Simulation summary

[DFT (r2SCAN)] TaMnCoAl (space group F-43m, cubic): cell volume = 205.2 Å³, number of atoms in the cell = 16
[r2SCAN+D3(BJ)] Ru2Ge (space group Pnma): unit cell volume = 162.9 Å³, number of formula units Z = 4
[PET-OMat-S (machine-learned potential)] SrCd6Ag4 (space group P-6m2): unit-cell volume = 256.4 Å³, number of atoms in the cell = 11
[GFN1-xTB (tight binding)] SnSi7 (space group R3): volume of the conventional unit cell (hexagonal axes, 24 atoms) = 492.6 Å³
[DFT (r2SCAN)] EuMgBi2 (space group Fmmm, orthorhombic): volume of the unit cell = 984.5 Å³, number of formula units Z = 8
[SevenNet-l3i5 (machine-learned potential)] La3CoSn (space group Pm-3m, cubic): cell volume V = 155.0 Å³, number of atoms in the cell = 5
[DFT (r2SCAN)] Mn2Fe5Pt (space group P4mm) (remark: doubtful: the cell isn't fully relaxed): unit-cell volume (Z = 1) = 99.61 Å³
[DFT (PBEsol)] Cd5S2Se2Te (space group P-1, triclinic): unit cell volume = 222.4 Å³, number of formula units Z = 1
[BLYP] TiC (titanium carbide) (space group P6_3/mmc, hexagonal): cell volume V (Z = 2) = 44.56 Å³
[DFT (PBEsol)] Lu6As2Sb3Bi (space group C2/m, monoclinic): unit cell volume = 615.5 Å³, number of atoms in the cell = 24, volume per atom = 25.64 Å³
[DFT (r2SCAN)] RbNa3Ag8 (space group P3m1, trigonal): cell volume (12 atoms) = 264.6 Å³
[DFT (r2SCAN)] SrCaCr2O8 (space group I-4m2, tetragonal): unit cell volume (24 atoms) = 349.2 Å³